DFT results

According to MS2, tetragonal Cu2MnPbS4 in I-42m (remark: another spin order may be lower) has a total spin moment of 3.36 μB per formula unit.
At the r2SCAN level, monoclinic Fe2Co2Ni5Au3 in Cm (remark: another spin order may be lower) shows a total spin moment of 13.91 μB per formula unit.
At the r2SCAN+U level, orthorhombic LiTiVO4 in Cmc2_1 shows a total spin moment of 0.00 μB per formula unit.
According to HSE06, orthorhombic TlFeBr3 in Pnma (remark: other calculations of this phase find no net moment) has a magnetic moment of 4.0 μB per formula unit.